DFT results

MgAlGaSnAs4 (I-4), at a pressure of 2 GPa; DFT (PBEsol) (remark: without LO-TO splitting); highest Γ-point phonon frequency: 342 1/cm
Ir4NiPd3Si4 (I-42m); PET-OMat-S (machine-learned potential) (remark: without LO-TO splitting); highest Γ-point phonon frequency: 434 1/cm
WZrS2Se2 (P3m1), keeping the WVS2Se2 lattice; rVV10 (remark: without LO-TO splitting); highest Γ-point phonon frequency: 394 1/cm
Mg2CdO3 (Cc); DFT (r2SCAN) (remark: without LO-TO splitting); highest Γ-point phonon frequency: 558 1/cm
B2 ruthenium aluminide; HSEsol (remark: without LO-TO splitting); highest Γ-point phonon frequency: 326 1/cm
HfZrP2S2 (Imm2); PET-MAD-S 1.6 (machine-learned potential) (remark: without LO-TO splitting); highest Γ-point phonon frequency: 383 1/cm
BaCa4Se5 (C2/m); r2SCAN+rVV10 (remark: without LO-TO splitting); highest Γ-point phonon frequency: 227 1/cm
Zn2Hg2SeTe3 (P3m1), -2.4% (10-10) biaxial strain, out-of-plane dimension fixed; Stillinger-Weber (force field) (remark: without LO-TO splitting); highest Γ-point phonon frequency: 285 1/cm